When LaCo2As3 in Pbcm is calculated with r²SCAN+rVV10 (remark: the magnetic order is undecided), the net moment is 0.14 μB/atom.

We ran r²SCAN+rVV10 on CuGa2RhS5 in Cmc21 and found that its net moment is 0.00 μB/atom.